DFT results

Formula; Symmetry; Theory; Result
Pd-Cu-Ga compound Pd₆Cu₂Ga; Fmmm; r2SCAN; "Ga quadrupolar coupling constant C_Q (absolute value) 6.10 MHz; frequency of the uppermost Ga NQR line 3.10 MHz"
Ag-Al-Sn compound Ag₂AlSn; P4/mmm; r2SCAN; "absorption cross section per particle volume (C_abs/V) for a small sphere immersed in water, 400 to 700 nm 8.0 μm²/μm³; absorption cross section per particle volume (C_abs/V) for a small sphere immersed in water, 700 to 1350 nm 2.5 μm²/μm³"